Calculated properties

Compound, Symmetry, Case, Theory, Remark, Result
tetragonal Sr4BiTe2Br, #139, "(100) facet, 6.6 Å film", HSE, -, ⟨dNN⟩ 3.282 Å; extent of the slab's atomic coordinates along the surface normal 4.008 Å; shortest interatomic distance 3.275 Å
ThCr2Si2-type SmCo2Si2, -, "(101) facet, 10.8 Å film", GGA-PBEsol, -, ⟨dNN⟩ 2.355 Å; extent of the slab's atomic coordinates along the surface normal 9.902 Å; shortest interatomic distance 2.137 Å
hexagonal Nb-Pt-Al compound NbPtAl, #189, on the lattice of NbPtIn, r²SCAN, -, ⟨dNN⟩ 2.763 Å; average of the 12 shortest interatomic distances from the Al site 2.959 Å
monoclinic MnNb2S6 (manganese niobium sulfide), #12, "freestanding sheet, 2 layers", r2SCAN+rVV10, not the ground state, ⟨dNN⟩ 2.372 Å; thickness excluding van der Waals radii 9.583 Å; mean interlayer spacing ⟨d⟩ 5.968 Å
orthorhombic ordered AlAs0.5Sb0.5, #25, on the lattice of Ga2AsSb, r²SCAN, -, ⟨dNN⟩ 2.516 Å; average of the 4 shortest interatomic distances from the Al site 2.558 Å
GaAl2N3, I-4m2, "(100) surface, 4.7 Å film", HSE, -, ⟨dNN⟩ 1.830 Å; extent of the slab's atomic coordinates along the surface normal 3.200 Å; shortest interatomic distance 1.782 Å
tetragonal W-Al compound W3Al4, #139, on the lattice of W3Si4, GGA-PBEsol, -, ⟨dNN⟩ 2.612 Å; mean first-shell distance ⟨R⟩ for the Al site 2.729 Å
gamma′-TaCo3, -, +2.25% shear strain between [001] and [110], r²SCAN, -, ⟨dNN⟩ 2.527 Å; shortest Ta nearest-neighbour distance 2.527 Å; longest center-to-vertex distance in the Ta coordination polyhedron 2.568 Å
Ti2NbSb (titanium niobium antimonide), -, "(110) slab, about 10 Å thick (on the ordered crystal's own axes), with P for the outermost Sb", GGA-PBEsol, -, ⟨dNN⟩ 2.700 Å; thickness excluding van der Waals radii 7.194 Å; shortest interatomic distance between a substituted site and the remainder of the film 2.717 Å
tetragonal ordered Cs0.5Rb0.5LiSe, #99, on the lattice of CsRbLi2S2, r²SCAN, -, ⟨dNN⟩ 2.856 Å; average of the 4 shortest interatomic distances from the Se site 2.582 Å
monoclinic ordered K1.5Rb0.5InSb, #6, on the lattice of K3RbAg2Sb2, GGA-PBEsol, -, ⟨dNN⟩ 3.214 Å; average of the 2 shortest interatomic distances from the In site 2.975 Å
monoclinic ordered Ba0.5Ca0.5N2, #5, +1.5% shear strain between [001] and [010], r²SCAN, -, ⟨dNN⟩ 1.644 Å; shortest Ba nearest-neighbour distance 2.595 Å; longest center-to-vertex distance in the Ba coordination polyhedron 3.021 Å